compound  space group  method  absorption of a small sphere in water (400 to 700 nm) [μm²/μm³]  absorption of a small sphere in water (700 to 1350 nm) [μm²/μm³]
CaRh₆As₄  P6̄m2  r²SCAN  13  4.9
La₄SnSeS₂  P2/m  r2SCAN+rVV10  21  13
CaLa4Ga5  P4/mmm  r²SCAN  16  3.8
Ti4AlC2P  P-6m2  r²SCAN  13  5.9
CaLaY₂Se₄  P2/m  r2SCAN+rVV10  31  21
Ni₂ZnSn  Fm3̄m  r²SCAN  21  11
YZn9In2  R-3m  r²SCAN  7.3  2.3
Ta3CrAl2C2  P3m1  r²SCAN  13  5.0